r²SCAN with spin–orbit coupling gives electron carriers in half-Heusler DyNiBi (remark: The undoped crystal's own electrons and holes change the coefficient by 10 μV/K or more up to 10¹⁸ per cm³ at 300 K, up to 10¹⁹ at 600 K and up to 10²⁰ at 900 K, and the second set's often at heavier doping and lower temperature too. Those values hang on the gap, and on giving electrons and holes the same relaxation time. In the DFT code and without spin-orbit coupling, HSE06 gives these bands a gap of 0.31 eV) a thermopower S with 1e+18 carriers/cm³ at 300 K of -476 μV/K, a thermopower S with 1e+19 carriers/cm³ at 300 K of -416 μV/K, a thermopower S with 1e+20 carriers/cm³ at 300 K of -220 μV/K and a thermopower S with 1e+21 carriers/cm³ at 300 K of -59 μV/K. r²SCAN with spin–orbit coupling predicts that holes in LiTbO2 (Pnma) (remark: The holes are so heavy that they may hop rather than move in bands, which the calculation assumes) has a thermopower S with 1e+18 carriers/cm³ at 300 K of 799 μV/K, a thermopower S with 1e+19 carriers/cm³ at 300 K of 601 μV/K, a thermopower S with 1e+20 carriers/cm³ at 300 K of 403 μV/K and a thermopower S with 1e+21 carriers/cm³ at 300 K of 209 μV/K. r²SCAN with spin–orbit coupling gives p-type transport in CsBePO4 (caesium beryllium phosphate) (Pnma) a thermopower S with 1e+18 carriers/cm³ at 300 K of 654 μV/K, a thermopower S with 1e+19 carriers/cm³ at 300 K of 455 μV/K, a thermopower S with 1e+20 carriers/cm³ at 300 K of 257 μV/K and a thermopower S with 1e+21 carriers/cm³ at 300 K of 73 μV/K. HSE06 with spin–orbit coupling gives electrons in Ca2NF (Fd-3m) a thermopower S with 1e+18 carriers/cm³ at 300 K of -390 μV/K, a thermopower S with 1e+19 carriers/cm³ at 300 K of -201 μV/K and a thermopower S with 1e+20 carriers/cm³ at 300 K of -62 μV/K. HSE06 with spin–orbit coupling gives p-type transport in Cs2UO4 (cesium monouranate) (I4/mmm) a thermopower S with 1e+18 carriers/cm³ at 300 K of 546 μV/K, a thermopower S with 1e+19 carriers/cm³ at 300 K of 350 μV/K, a thermopower S with 1e+20 carriers/cm³ at 300 K of 171 μV/K and a thermopower S with 1e+21 carriers/cm³ at 300 K of 77 μV/K. HSE06 with spin–orbit coupling predicts that electrons in MgZnSe2 (Pmc21) has a thermopower S with 1e+18 carriers/cm³ at 300 K of -272 μV/K, a thermopower S with 1e+19 carriers/cm³ at 300 K of -106 μV/K and a thermopower S with 1e+20 carriers/cm³ at 300 K of -27 μV/K. HSE06 with spin–orbit coupling gives electron carriers in Th2B2C3 (Pnnm) a thermopower S with 1e+18 carriers/cm³ at 300 K of -13 μV/K, a thermopower S with 1e+19 carriers/cm³ at 300 K of -12 μV/K, a thermopower S with 1e+20 carriers/cm³ at 300 K of -12 μV/K and a thermopower S with 1e+21 carriers/cm³ at 300 K of -11 μV/K. HSE06 with spin–orbit coupling gives p-type transport in Bi2MgPtO6 (P21/c) a thermopower S with 1e+18 carriers/cm³ at 300 K of 604 μV/K, a thermopower S with 1e+19 carriers/cm³ at 300 K of 407 μV/K, a thermopower S with 1e+20 carriers/cm³ at 300 K of 220 μV/K and a thermopower S with 1e+21 carriers/cm³ at 300 K of 89 μV/K. HSE06 with spin–orbit coupling gives electron carriers in Y2BeO4 (Pnma) a thermopower S with 1e+18 carriers/cm³ at 300 K of -410 μV/K, a thermopower S with 1e+19 carriers/cm³ at 300 K of -219 μV/K and a thermopower S with 1e+20 carriers/cm³ at 300 K of -72 μV/K. r²SCAN with spin–orbit coupling predicts that p-type transport in Ca2P2Se6 (P21/c) has a thermopower S with 1e+18 carriers/cm³ at 300 K of 680 μV/K, a thermopower S with 1e+19 carriers/cm³ at 300 K of 482 μV/K, a thermopower S with 1e+20 carriers/cm³ at 300 K of 287 μV/K and a thermopower S with 1e+21 carriers/cm³ at 300 K of 110 μV/K. HSE06 gives p-type transport in Sb8Se3S9 (P-1) a thermopower S with 1e+18 carriers/cm³ at 300 K of 586 μV/K, a thermopower S with 1e+19 carriers/cm³ at 300 K of 388 μV/K, a thermopower S with 1e+20 carriers/cm³ at 300 K of 198 μV/K and a thermopower S with 1e+21 carriers/cm³ at 300 K of 64 μV/K. HSE06 with spin–orbit coupling predicts that p-type transport in Cs3PtH5 (P4/mbm) has a thermopower S with 1e+18 carriers/cm³ at 300 K of 448 μV/K, a thermopower S with 1e+19 carriers/cm³ at 300 K of 254 μV/K and a thermopower S with 1e+20 carriers/cm³ at 300 K of 95 μV/K. HSE06 with spin–orbit coupling gives p-type transport in La3AgSiS7 (P63) a thermopower S with 1e+18 carriers/cm³ at 300 K of 585 μV/K, a thermopower S with 1e+19 carriers/cm³ at 300 K of 389 μV/K, a thermopower S with 1e+20 carriers/cm³ at 300 K of 214 μV/K and a thermopower S with 1e+21 carriers/cm³ at 300 K of 77 μV/K. r²SCAN with spin–orbit coupling predicts that holes in Zn2In2S5 (P63mc) (remark: The undoped crystal's own electrons and holes change the coefficient by 10 μV/K or more up to 10¹⁹ per cm³ at 600 K and up to 10¹⁹ at 900 K, and the second set's often at heavier doping and lower temperature too. Those values, of which some even have their sign reversed, hang on the gap, and on giving electrons and holes the same relaxation time. r2SCAN usually makes a gap too narrow. HSE06 gives these bands a gap of 0.85 eV) has a thermopower S with 1e+18 carriers/cm³ at 300 K of 548 μV/K, a thermopower S with 1e+19 carriers/cm³ at 300 K of 352 μV/K, a thermopower S with 1e+20 carriers/cm³ at 300 K of 168 μV/K and a thermopower S with 1e+21 carriers/cm³ at 300 K of 9 μV/K. HSE06 with spin–orbit coupling predicts that electrons in Li2CaTa2O7 (Cmcm) has a thermopower S with 1e+18 carriers/cm³ at 300 K of -510 μV/K, a thermopower S with 1e+19 carriers/cm³ at 300 K of -313 μV/K, a thermopower S with 1e+20 carriers/cm³ at 300 K of -133 μV/K and a thermopower S with 1e+21 carriers/cm³ at 300 K of -24 μV/K. HSE06 with spin–orbit coupling predicts that electron carriers in stillwellite-type BaBAsO5 has a thermopower S with 1e+18 carriers/cm³ at 300 K of -408 μV/K, a thermopower S with 1e+19 carriers/cm³ at 300 K of -217 μV/K and a thermopower S with 1e+20 carriers/cm³ at 300 K of -71 μV/K. r²SCAN with spin–orbit coupling predicts that p-type transport in cubic Ba2BiTaO6 (Fm-3m) has a thermopower S with 1e+18 carriers/cm³ at 300 K of 481 μV/K, a thermopower S with 1e+19 carriers/cm³ at 300 K of 286 μV/K, a thermopower S with 1e+20 carriers/cm³ at 300 K of 116 μV/K and a thermopower S with 1e+21 carriers/cm³ at 300 K of 37 μV/K. HSE06 with spin–orbit coupling gives holes in Ba4SrTe5 (R-3m) a thermopower S with 1e+18 carriers/cm³ at 300 K of 469 μV/K, a thermopower S with 1e+19 carriers/cm³ at 300 K of 274 μV/K, a thermopower S with 1e+20 carriers/cm³ at 300 K of 100 μV/K and a thermopower S with 1e+21 carriers/cm³ at 300 K of 34 μV/K. r²SCAN with spin–orbit coupling gives holes in Hf3ZrO8 (I-42m) a thermopower S with 1e+18 carriers/cm³ at 300 K of 785 μV/K, a thermopower S with 1e+19 carriers/cm³ at 300 K of 587 μV/K, a thermopower S with 1e+20 carriers/cm³ at 300 K of 390 μV/K and a thermopower S with 1e+21 carriers/cm³ at 300 K of 202 μV/K. r²SCAN with spin–orbit coupling gives electron carriers in wolframite-type scandium orthoniobate a thermopower S with 1e+18 carriers/cm³ at 300 K of -622 μV/K, a thermopower S with 1e+19 carriers/cm³ at 300 K of -426 μV/K, a thermopower S with 1e+20 carriers/cm³ at 300 K of -247 μV/K and a thermopower S with 1e+21 carriers/cm³ at 300 K of -140 μV/K. r²SCAN with spin–orbit coupling predicts that p-type transport in Ba4HfTi3O12 (I4mm) has a thermopower S with 1e+18 carriers/cm³ at 300 K of 643 μV/K, a thermopower S with 1e+19 carriers/cm³ at 300 K of 445 μV/K, a thermopower S with 1e+20 carriers/cm³ at 300 K of 252 μV/K and a thermopower S with 1e+21 carriers/cm³ at 300 K of 86 μV/K. r²SCAN with spin–orbit coupling predicts that electron carriers in Ga4BiAs3 (Amm2) (remark: The undoped crystal's own electrons and holes change the coefficient by 10 μV/K or more up to 10¹⁹ per cm³ at 300 K, up to 10¹⁹ at 600 K and up to 10²⁰ at 900 K, and the second set's often at heavier doping and lower temperature too. Those values hang on the overlap, and on giving electrons and holes the same relaxation time. r2SCAN can close a real gap. HSE06 gives these bands a gap of 0.04 eV) has a thermopower S with 1e+18 carriers/cm³ at 300 K of -3 μV/K, a thermopower S with 1e+19 carriers/cm³ at 300 K of -63 μV/K and a thermopower S with 1e+20 carriers/cm³ at 300 K of -66 μV/K. HSE06 with spin–orbit coupling gives electron carriers in HgI2-type zinc dichloride a thermopower S with 1e+18 carriers/cm³ at 300 K of -368 μV/K, a thermopower S with 1e+19 carriers/cm³ at 300 K of -182 μV/K and a thermopower S with 1e+20 carriers/cm³ at 300 K of -53 μV/K. r²SCAN with spin–orbit coupling gives p-type transport in SrTiV2O8 (C2/m) a thermopower S with 1e+18 carriers/cm³ at 300 K of 636 μV/K, a thermopower S with 1e+19 carriers/cm³ at 300 K of 438 μV/K, a thermopower S with 1e+20 carriers/cm³ at 300 K of 244 μV/K and a thermopower S with 1e+21 carriers/cm³ at 300 K of 83 μV/K.